DFT results

crystal & symmetry & system & functional & remark & result \\
\hline
FeNiSi & P63/mmc & - & DFT (PBEsol) & - & formation energy from the elements -0.46 eV atom⁻¹ \\
MgThGe3O9 (0001) & R-3 & - & r2SCAN meta-GGA & - & valence band maximum below the vacuum level 5.87 eV \\
Fe(110)–scheelite-structured SrMoO4(112) interface & - & - & r²SCAN+rVV10 & - & equilibrium interfacial distance d0 1.13 Å \\
Rb2Pa2USe6 & C2/m & - & HSE06 hybrid DFT & - & computed band gap in one spin channel 3.31 eV \\
Ni5Al4Sn2 & P-3m1 & - & r2SCAN meta-GGA & - & formation energy from the elements -0.45 eV atom⁻¹ \\
NaAlSe2 & I4/mcm & positive charge carriers (holes) & r²SCAN + spin-orbit coupling & - & max. power factor/τ (T = 300 K) 22 ×10¹⁰ W/(m K² s); max. power factor/τ (T = 600 K) 47 ×10¹⁰ W/(m K² s); max. power factor/τ (T = 900 K) 62 ×10¹⁰ W/(m K² s) \\
CuCdGaS3 & Cm & Cu on Cd's site & r²SCAN with HSE06 band edges & - & number of unpaired electrons in the 0 charge state 1; number of unpaired electrons in the -1 charge state 0.00 \\
Ba3Al2F12 & Pnnm & titanium-on-aluminum substitution (Ti_Al) & r²SCAN with HSE06 band edges & - & emission FWHM at room temperature for electron capture in charge state +1 0.84 eV \\
SrIn2SnO6 & R-3 & - & HSE06 hybrid DFT & - & computed minimum direct band gap 3.94 eV; computed SOC-corrected band gap 3.91 eV; computed spin-orbit-corrected direct band-gap energy 3.94 eV \\
SmPd2Ge2 & I4/mmm & - & r2SCAN meta-GGA & - & real part of the dielectric function at 633 nm -3.6; imaginary part of the dielectric constant at a wavelength of 633 nm 9.1 \\
CsRbMgCrH6 & P3m1 & spins alternating (10-10) planes & HSE06 hybrid DFT & doubtful: it includes the strain energy of another functional's geometry & E − E(FM start) -2.16 meV per Cr atom \\
Ba2CuAgCd2S5 & Cm & +0.75% biaxial strain in the (001) plane & r2SCAN meta-GGA & - & softest optical mode frequency at q = 0 (negative if unstable) 44.06 cm-1 \\
Y3Pt4Sn4 & Immm & - & r2SCAN meta-GGA & - & volume-normalized absorption cross section of a small nanosphere in water (400–700 nm) 17 μm²/μm³; volume-normalized absorption cross section of a small nanosphere in water (700–1350 nm) 6.5 μm²/μm³ \\
BaMoAsO6 & P-31m & - & DFT (PBEsol) & - & formation energy from the elements -2.06 eV atom⁻¹ \\
MgNi3B2 & P6422 & - & r2SCAN meta-GGA & without LO-TO splitting & ω_max(Γ) 702 cm-1 \\
PtSiP & P21 & - & r2SCAN meta-GGA & - & energy above hull (E_hull) 43 meV per atom; cohesive energy per atom 5.18 eV atom⁻¹; calculated density 8.70 g/cm^3; energy of formation including the spin-orbit interaction -0.601 eV atom⁻¹ \\
YZrPb & P4/nmm & - & OFR2 & - & atomic volume 26.2 Å^3/atom \\
Rb2TlYCl6 & P21/c & - & r²SCAN+rVV10 & - & electric field gradient (EFG) Vzz at yttrium nuclei -0.88 ×10²¹ V/m²; Y-site field-gradient asymmetry parameter 0.90 \\
NpNi2Ge2 & P4/mmm & +0.5% uniaxial strain along [001] & HSE06 hybrid DFT & - & average DOS within approximately ±0.4 eV of the Fermi level 0.636 states/eV per atom; highest spin moment of any atom 3.236 μ_B \\
ordered Hf0.5Zr0.5O2 & P21 & hydrogen-on-oxygen substitution (H_O), site 2a at 0.43 0.14 0.37 & r²SCAN with HSE06 band edges & further charges may be stable & (+1/0) defect level above the top of the valence band 4.83 eV; donor ionization energy (+1/0) 0.88 eV; acceptor ionization energy (0/−1) 4.83 eV; (0/−1) defect level below the bottom of the conduction band 0.87 eV \\
C18H20N8O2Pd & P-1 & - & r²SCAN+rVV10 & - & energy separation between the two highest valence bands 0.45 eV \\
KOsTeO6 & P312 & - & r2SCAN meta-GGA & - & formation energy from the elements -1.30 eV atom⁻¹ \\
ordered Cd0.2Zn0.8Se0.8S0.2 & Imm2 & - & r²SCAN+rVV10 & - & shear modulus of elasticity 27 GPa; elastic modulus 70 GPa \\
NiRh4Al5 & P4/mmm & - & r2SCAN meta-GGA & - & CIELAB lightness 73; redness (a*) 2; b* 4; chroma C* 4 \\